DFT results

KBO2 (R-3c); PBE0; volume of the unit cell (hexagonal axes, Z = 18) 1050 Å³
Al$_2$SSe$_3$Tl$_2$ (P3m1, trigonal); PBE+D3(BJ); unit-cell volume 209.6 Å³; number of formula units Z 1; volume per atom 26.20 Å³
B1 BaTe; DFT (r2SCAN); unit cell volume (Z = 4) 352.3 Å³
AuBiO$_2$ (C2/m, monoclinic); hybrid DFT (HSE06); conventional cell volume (16 atoms) 295.9 Å³
O$_{11}$P$_2$Si$_3$ (P-3c1, trigonal); r²SCAN+rVV10; unit cell volume 406.1 Å³; number of atoms in the cell 32; volume per atom 12.69 Å³
GaAl3AsSb3 (Cm); DFT-PBE; volume of the unit cell 460.9 Å³; number of atoms in the cell 16
Ga$_3$InS$_2$Se$_2$ (P3m1, trigonal); optB88-vdW; unit-cell volume 204.0 Å³; number of formula units Z 1; volume per atom 25.50 Å³
AlInPSb (Pmm2, orthorhombic); DFT-PBEsol; cell volume 214.4 Å³; number of formula units Z 2; volume per atom 26.80 Å³
Pd2AgGa2 (P-3m1); DFT-PBEsol; conventional cell volume 83.41 Å³; number of atoms in the cell 5
AlIn$_2$LuSSe$_5$ (P1, triclinic); r²SCAN+SOC; conventional cell volume 241.3 Å³; number of atoms in the cell 10
AgNbS$_2$ (R3m, rhombohedral); DFT (r2SCAN); conventional cell volume (hexagonal axes) 219.5 Å³; number of atoms in the cell 12
IrSSb (Pca2$_1$, orthorhombic); r²SCAN+rVV10; cell volume 222.4 Å³; number of atoms in the cell 12; volume per atom 18.53 Å³